{"formula": "ordered GaP₀.₇₅As₀.₂₅", "sg": "P4̄m2", "xc": "PBEsol", "volume of the unit cell (8 atoms) [Å³]": 169.6, "volume per atom [Å³]": 21.20}
{"formula": "YTaBr7F", "sg": "P1", "xc": "optB88-vdW", "unit cell volume [Å³]": 307.3, "number of atoms in the cell": 10}
{"formula": "Mg₂O₄Si", "sg": "P3̄m1", "xc": "PET-OMat-S (machine-learned potential)", "unit cell volume [Å³]": 151.0, "number of atoms in the cell": 14}
{"formula": "PbSSeSn", "sg": "P2/m", "xc": "PBEsol", "unit cell volume [Å³]": 208.0, "number of formula units Z": 2, "volume per atom [Å³]": 26.00}
{"formula": "Ca₃O₇Zr₂", "sg": "I4/mmm", "xc": "rigid-ion Morse (force field)", "cell volume (Z = 2) [Å³]": 344.1}
{"formula": "P₂Se₆Zn₂", "sg": "R3̄", "xc": "r2SCAN+rVV10", "volume of the unit cell (hexagonal axes, Z = 3) [Å³]": 683.1}
{"formula": "Ag₃Sb", "sg": "Pmmn", "xc": "HSE06", "cell volume (8 atoms) [Å³]": 157.2}
{"formula": "CaF₆Si", "sg": "R3̄", "xc": "r2SCAN", "unit cell volume (hexagonal axes, 24 atoms) [Å³]": 324.0}